Computed values

Crystal	Symmetry	System	Theory	50% thermal conductivity accumulation frequency at 100 nm grain size [cm⁻¹]	90% thermal conductivity accumulation frequency at 100 nm grain size [cm⁻¹]
Sr4SiP4	P42/nmc	at 300 K	r²SCAN+rVV10	55	118
verneite (Na2Ca3Al2F14)	-	T/K = 300	r2SCAN	52	298
Fe2O(PO4)	C2/c	T/K = 300	r²SCAN+U	106	244
IrPTe	P21/c	T/K = 600	r2SCAN	98	141
Na2HgO2	I4/mmm	T/K = 300	r2SCAN	69	220
NiPdS4	C2/c	T/K = 300	r²SCAN+rVV10	73	167
RuAl2	I4/mmm	T/K = 300	r2SCAN	160	318
Gd2HfO5	C2/c	T/K = 600	r2SCAN	73	365
Ba2VS3F2	Pnma	at 300 K	r2SCAN	50	198
Ra2MgMoO6	Fm-3m	T/K = 600	r2SCAN	66	329
La3Au3Bi4	I-43d	at 300 K	r²SCAN+rVV10	30	73
Ba2VN3	Cmce	T/K = 600	r2SCAN	78	480
Ce3ZnAlS7	P63	T/K = 300	r2SCAN	44	116
MnCr2F8	I-42m	at 300 K	r²SCAN+U	95	246
BaY2MgO5	Immm	T/K = 300	r2SCAN	118	460
InAsSe	Pnma	at 300 K	r²SCAN+rVV10	54	98